Within r²SCAN+rVV10, a neutral vacancy on the mercury sublattice in AgHg2InTe4 (space group I-42m, no. 121) (Hg-rich) is found to have a formation energy without structural relaxation of 1.68 eV and a ΔM_net of 0.0 μ_B.
Within r²SCAN, a neutral Ag vacancy in MgAg2Zn (space group Fm-3m) (Ag-rich) is found to have a formation energy without structural relaxation of 0.77 eV and a ΔM_net of 0.0 μ_B.
A neutral vacancy on the vanadium sublattice in VAu4 (space group I4/m, no. 87) (V-rich) was studied in r²SCAN, where its formation energy without structural relaxation equals 0.85 eV and its ΔM_net equals 2.7 μ_B.
A neutral vacancy on the silver sublattice in AgBi6S9 (space group C2/m, no. 12) (Ag-rich) was studied in r²SCAN+rVV10, where its formation energy without structural relaxation equals 0.17 eV.
A neutral vacancy on the silicon sublattice in ordered TiGe0.5Si1.5 (space group C222_1, no. 20) (4b lattice site, (x, y, z) = (0, 0.09, 0.25), Si-rich chemical potential limit) was studied in r²SCAN, where its formation energy without structural relaxation equals 2.34 eV and its ΔM_net equals 0.0 μ_B.
A neutral vacancy on the molybdenum sublattice in Mg3MoO6 (space group R3, no. 146) (Mo-rich) was studied in r²SCAN, where its formation energy without structural relaxation equals 17.66 eV and its ΔM_net equals 2 μ_B.
A neutral Sr vacancy in BaSrTi2O6 (space group P4/mmm) (Sr-rich) was studied in r²SCAN, where its formation energy without structural relaxation equals 10.56 eV and its ΔM_net equals 0.0 μ_B.
A neutral vacancy on the oxygen sublattice in Gd3BiO3 (space group C2/m, no. 12) (Wyckoff 4i, x = 0.34, y = 0, z = 0.99, oxygen-rich growth) was studied in r²SCAN, where its formation energy without structural relaxation equals 6.72 eV and its ΔM_net equals 0.0 μ_B.
Within r²SCAN, a neutral vacancy on the niobium sublattice in Sr2Nb5O9 (space group P4/mmm, no. 123) (Wyck. 2h, x/a = 0.5, y/b = 0.5, z/c = 0.34, Nb-rich chemical potentials) is found to have a formation energy without structural relaxation of 4.17 eV and a ΔM_net of 0.0 μ_B.
Within r²SCAN, a neutral V vacancy in Co2VAl (space group Fm-3m) (V-rich) (remark: ends as Co on V's site beside a vacancy of Co) is found to have a formation energy without structural relaxation of 3.79 eV and a ΔM_net of -2.7 μ_B.
Within r²SCAN, a neutral vacancy on the cerium sublattice in CePd2Sn2 (space group P2_1/m, no. 11) (Ce-rich) is found to have a formation energy without structural relaxation of 4.01 eV and a ΔM_net of 1.1 μ_B.
A neutral vacancy on the palladium sublattice in Pd6Si5 (space group P2_1/m, no. 11) (2e (0.02, 0.25, 0.07), Pd-rich environment) was studied in r²SCAN, where its formation energy without structural relaxation equals 2.49 eV and its ΔM_net equals 0.0 μ_B.
Within r²SCAN, a neutral vacancy on the nitrogen sublattice in Ti3RhN (space group Cmcm, no. 63) (N-rich) is found to have a formation energy without structural relaxation of 4.73 eV and a ΔM_net of 0.0 μ_B.
Within r²SCAN, a neutral vacancy on the nickel sublattice in Ti4Ni2O (space group Fd-3m, no. 227) (Ni-rich) is found to have a formation energy without structural relaxation of 2.58 eV and a ΔM_net of -5.4 μ_B.
Within r²SCAN+rVV10, a neutral Cl vacancy in Rb4CdCl6 (space group R-3c) (Cl-rich) is found to have a formation energy without structural relaxation of 4.38 eV and a ΔM_net of 1 μ_B.
Within r²SCAN, a neutral vacancy on the strontium sublattice in Sr3MoN4 (space group C2/c, no. 15) (8f (0.19, 0.47, 0.8), under strontium-rich growth conditions) is found to have a formation energy without structural relaxation of 6.77 eV and a ΔM_net of 2 μ_B.
A neutral vacancy on the dysprosium sublattice in K4NdDy3Te8 (space group R-3m, no. 166) (Dy-rich) was studied in r²SCAN+rVV10, where its formation energy without structural relaxation equals 7.71 eV.
Within r²SCAN, a neutral vacancy on the vanadium sublattice in VFe5 (space group P4/mmm, no. 123) (V-rich) (remark: ends as Fe on V's site beside a vacancy of Fe) is found to have a formation energy without structural relaxation of 3.25 eV and a ΔM_net of 2 μ_B.
A neutral vacancy on the sulfur sublattice in RbKS (space group Pnma, no. 62) (S-rich) was studied in r²SCAN+rVV10, where its formation energy without structural relaxation equals 4.77 eV and its ΔM_net equals 0.0 μ_B.
Within r²SCAN, a neutral vacancy on the vanadium sublattice in D022 VAl3 (space group I4/mmm, no. 139) (V-rich) is found to have a formation energy without structural relaxation of 2.27 eV and a ΔM_net of 0.0 μ_B.
Within r²SCAN, a neutral Pt vacancy in Pt2Ge3 (space group Pnma) (site 4c at 0.01 0.25 0.2, Pt-rich) is found to have a formation energy without structural relaxation of 2.66 eV and a ΔM_net of 0.0 μ_B.
Within r²SCAN, a neutral Rh vacancy in BiRhSe (space group P213) (Rh-rich) is found to have a formation energy without structural relaxation of 2.53 eV.
Within r²SCAN, a neutral vacancy on the mercury sublattice in EuHg3 (space group P6_3/mmc, no. 194) (Hg-rich) is found to have a formation energy without structural relaxation of 0.80 eV and a ΔM_net of 0.0 μ_B.
Within r²SCAN, a neutral vacancy on the magnesium sublattice in MgNi3B2 (space group P6_422, no. 181) (Mg-rich) is found to have a formation energy without structural relaxation of 2.08 eV and a ΔM_net of 0.0 μ_B.